When SrIn3Bi2 intermetallic (C2/m, monoclinic) is calculated with r²SCAN+rVV10, the volume of the conventional unit cell is 758.2 Å³ and the number of atoms in the cell is 24.
When B1 InN is calculated with PET-OMat-S (machine-learned potential), the volume of the conventional unit cell is 104.8 Å³ and the number of atoms in the cell is 8.
We ran DFT-HSE06 on Sn2Zn2AsP3 (C2, monoclinic) and found that its volume of the conventional unit cell is 374.7 Å³ and its number of formula units Z is 2.
When C2Ge7Si3 (P3m1, trigonal) is calculated with DFT-PBEsol, the volume of the conventional unit cell (12 atoms) is 218.0 Å³.
When CdAu2O2 (I41/amd) is calculated with r²SCAN+rVV10, the volume of the conventional unit cell (Z = 4) is 319.8 Å³.
When In4Sn2TeS (I-4) is calculated with OFR2, the volume of the conventional unit cell is 527.6 Å³, the number of atoms in the cell is 16 and the volume per atom is 32.98 Å³.
We ran DFT-r2SCAN on Ga2CaSe2Te2 (Cccm, orthorhombic) and found that its volume of the conventional unit cell (Z = 4) is 808.7 Å³.
We ran DFT-r2SCAN on lead zinc sulfide (Pb4ZnS5) (I4, tetragonal) and found that its volume of the conventional unit cell is 499.8 Å³, its number of atoms in the cell is 20 and its volume per atom is 24.99 Å³.